{"formula": "InTe", "sg": "C2/m, no. 12", "xc": "PBE+D3(BJ)", "conventional cell volume [Å³]": 244.2, "number of formula units Z": 4}
{"formula": "Sb₄Te₂Se", "sg": "R3̄m, no. 166", "xc": "r2SCAN+rVV10", "conventional cell volume (hexagonal axes) [Å³]": 1304, "number of formula units Z": 6}
{"formula": "B2 NiMn", "sg": "Pm-3m", "xc": "r2SCAN meta-GGA", "conventional cell volume [Å³]": 24.86, "number of formula units Z": 1}
{"formula": "AmCm₃Zr₄O₁₄", "sg": "R3̄m, no. 166", "xc": "r2SCAN meta-GGA", "conventional cell volume (hexagonal axes, 66 atoms) [Å³]": 912.1, "volume per atom [Å³]": 13.82}
{"formula": "HfAu₄Al₃", "sg": "P4/mmm, no. 123", "xc": "r2SCAN meta-GGA", "conventional cell volume [Å³]": 135.2, "number of formula units Z": 1, "volume per atom [Å³]": 16.90}
{"formula": "ScSb₃Se₄Te₂", "sg": "Cm, no. 8", "xc": "rev-vdW-DF2", "conventional cell volume [Å³]": 562.4, "number of atoms in the cell": 20}
{"formula": "La6FeGe2", "sg": "P-62m", "xc": "r2SCAN meta-GGA", "conventional cell volume [Å³]": 259.5, "number of formula units Z": 1}
{"formula": "Ba2ThMn2As4", "sg": "C2/m", "xc": "HSE06 hybrid DFT", "conventional cell volume [Å³]": 498.6, "number of formula units Z": 2}
{"formula": "fcc Cu", "xc": "DFT (PBEsol)", "conventional cell volume [Å³]": 45.37, "number of atoms in the cell": 4}
{"formula": "WHfMoO6", "sg": "P312", "xc": "DFT (PBEsol)", "conventional cell volume [Å³]": 101.0, "number of atoms in the cell": 9}
{"formula": "C₂H₄P₄", "sg": "Cc, no. 9", "xc": "HSE06+D3", "conventional cell volume [Å³]": 711.4, "number of atoms in the cell": 40}
{"formula": "Bi₄GeTe₇", "sg": "P3̄m1, no. 164", "xc": "r2SCAN+D4", "conventional cell volume [Å³]": 406.4, "number of formula units Z": 1, "volume per atom [Å³]": 33.87}
{"formula": "Cd₂Ge₂N₃I₃", "sg": "R3, no. 146", "xc": "SevenNet-0 (machine-learned potential)", "conventional cell volume (hexagonal axes, 30 atoms) [Å³]": 784.0, "volume per atom [Å³]": 26.13}
{"formula": "Co4Pd12S7", "sg": "I-43m", "xc": "r2SCAN meta-GGA", "conventional cell volume [Å³]": 692.3, "number of atoms in the cell": 46}
{"formula": "Sb₃GaSe₄Te₂", "sg": "Cm, no. 8", "xc": "r2SCAN+D4", "conventional cell volume [Å³]": 565.6, "number of formula units Z": 2, "volume per atom [Å³]": 28.28}
{"formula": "ZnMnGeO4", "sg": "Pnma", "xc": "r2SCAN+U", "conventional cell volume [Å³]": 329.0, "number of formula units Z": 4}
{"formula": "Co3O2(BO3)", "sg": "P2/m", "xc": "PBE+U", "conventional cell volume (Z = 2) [Å³]": 170.5}
{"formula": "BaIn₂Te₄", "sg": "Cccm, no. 66", "xc": "r2SCAN+rVV10", "conventional cell volume (28 atoms) [Å³]": 1057}
{"formula": "BaCaMo₂O₈", "sg": "C2/c, no. 15", "xc": "HSE06 hybrid DFT", "conventional cell volume [Å³]": 912.5, "number of formula units Z": 4, "volume per atom [Å³]": 19.01}
{"formula": "TlFeSbI₆", "sg": "P1̄, no. 2", "xc": "r2SCAN+rVV10", "conventional cell volume [Å³]": 705.1, "number of formula units Z": 2}
{"formula": "SrAuAl₂Ge", "sg": "I4mm, no. 107", "xc": "r2SCAN meta-GGA", "conventional cell volume [Å³]": 208.7, "number of formula units Z": 2}
{"formula": "SrGaBi", "sg": "Pnma", "xc": "MACE-MPA-0 (machine-learned potential)", "conventional cell volume [Å³]": 389.5, "number of formula units Z": 4}
{"formula": "GaSeCl", "sg": "P2₁/m, no. 11", "xc": "HSE06+D3", "conventional cell volume (6 atoms) [Å³]": 167.4}
{"formula": "CuFeS₂", "sg": "C2, no. 5", "xc": "DFT (PBEsol)", "conventional cell volume (Z = 2) [Å³]": 126.5}